Calculated properties

We ran MACE-MPA-0 (machine-learned potential) on Zn₃Cd₂MgS₆ [P3m1] and found that its unit cell volume (12 atoms) is 271.7 Å³.

When SnPbO₃ [Amm2] is calculated with DFT (PBE), the unit cell volume (10 atoms) is 143.7 Å³.